Simulation summary

crystal	symmetry	case	experiment	method	remark	result
AuScS$_2$	R-3m	-	-	r²SCAN+rVV10	-	volume 22.4 Å³/atom
calcium metaniobate (CaNb$_2$O$_6$)	P-3	-	CaNb2O6 (orthorhombic, Pbcn): density 4.78 g/cm³ (single crystal, X-ray density, X-ray diffraction)	r2SCAN	-	density 4.46 g/cm³; cohesive energy 6.65 eV/atom
ordered Sc$_{0.5}$In$_{0.5}$N	P4/nmm	-	-	SevenNet-0 (machine-learned potential)	-	lowest optical phonon at the zone centre (negative if imaginary) 107.0 cm⁻¹
NaCl-type scandium monoarsenide	-	-2.4% biaxial strain in the (001) plane	-	PBE	-	resistivity times mean free path, ρλ (along c) 37.14 10⁻¹⁶ Ω m²
In4Sb3As	P-43m	neutral Cu interstitial, 32-atom cell, from the pure elements	-	PBEsol	doubtful	formation energy 1.13 eV
ordered Cs$_{0.25}$Rb$_{0.75}$Cl	Pm-3m	-	-	LDA	-	volume 34.0 Å³/atom
CsYCd$_3$Te$_5$	R3m	-	-	r2SCAN	-	magnetic moment 0.00 μB/atom
Na$_4$HgP$_2$	R-3m	temperature: 300	-	Boltzmann equation in PET-MAD (on a structure that the potential relaxed and DFT didn't)	-	free path beyond which half of the heat is carried at 300 K by the Boltzmann equation in a learned potential 24.9 nm